Q: What does PBEsol+DMFT give for PdPt6 (C2/m)?
A: The largest lasting moment of a d shell in the paramagnet is 0.079 μB, the largest instantaneous moment of a d shell is 0.767 μB and the mass enhancement of the quasiparticles is 1.015.

Task: estimate the r²SCAN result for cubic Mg3Ni2Ga (Fd-3m, no. 227) (remark: without LO-TO splitting).
Answer: highest zone-center phonon 302 cm-1

Q: What does r²SCAN give for tetragonal Mg9InGa2 (P4/mmm, no. 123) (remark: metallic, and in good metals electrons carry most of the heat)?
A: The bulk over shear modulus is 1.87, the longitudinal sound speed is 5.03 km/s, the transverse sound speed is 2.81 km/s, the mean sound speed is 3.13 km/s, the Debye temperature is 339 K and the minimum lattice thermal conductivity is 0.79 W/(m K).

Task: estimate the r2SCAN+U shifted to the HSE06 gap result for tetragonal CoAsO4 (I41md, no. 109).
Answer: onset of direct absorption at 1 per μm 3.69 eV, calculated onset above band gap 0.43 eV, onset of direct absorption at 10 per μm 4.02 eV, direct absorption at 589 nm 0.00 per μm and efficiency of an ideal solar cell 0.5 μm thick by direct absorption 0.6 %